Simulation summary

According to HSE06, on r2SCAN's cells, Al3BC3 (P63/mmc) has a HSE06 gap's slope with pressure of 4.6 meV per GPa and a HSE06 gap's slope with the logarithm of the volume of -0.74 eV.
At the r2SCAN level, Ca2Ni3Zn2 (C2/m) shows a states at the Fermi level per eV per atom of its element (Ca 3d) of 0.29, a states at the Fermi level per eV per atom of its element (Ni 3d) of 0.59 and a states at the Fermi level per eV per atom of its element (Zn 3d) of 0.008.
At the PBEsol+DMFT level, TaRhAu (I4mm) shows a largest lasting moment of a d shell in the paramagnet of 0.046 μB, a largest instantaneous moment of a d shell of 1.225 μB and a mass enhancement of the quasiparticles of 1.037.
According to r2SCAN, PdAg8 (I4/mmm) has a states at the Fermi level of 0.24 per eV per atom.
At the r2SCAN+U level, BiNi2BP2O10 (P21/m) (600 K) shows a lattice thermal conductivity of 1.9 W/(m K), an isotopically pure lattice thermal conductivity of 1.9 W/(m K), a lattice thermal conductivity in 100 nm grains of 1.6 W/(m K), a lattice thermal diffusivity of 0.57 mm²/s, an isochoric heat capacity of 3.32 MJ/(m³ K) and a heat capacity weighted anharmonic linewidth percent of frequency of 4.6.
At the r2SCAN with HSE06 band edges level, nitrogen substituting for selenium in Cs3B6H12Se4Br (P63mc) (6c (0.23, 0.77, 0.6)) shows a transition level above valence band (0/-1) of 2.33 eV and a transition level below conduction band (0/-1) of 3.29 eV.
According to r2SCAN, Rh2CrGa (I4/mmm) has a states at the Fermi level per eV per atom of its element (Rh 4d) of 0.41, a states at the Fermi level per eV per atom of its element (Cr 3d) of 0.66, a states at the Fermi level per eV per atom of its element (Ga 4s) of 0.007 and a states at the Fermi level per eV per atom of its element (Ga 4p) of 0.12.
At the r2SCAN+rVV10 level, BaCuAs (P63/mmc) shows an absorption of a small sphere in water (400 to 700 nm) of 13 μm²/μm³ and an absorption of a small sphere in water (700 to 1350 nm) of 1.2 μm²/μm³.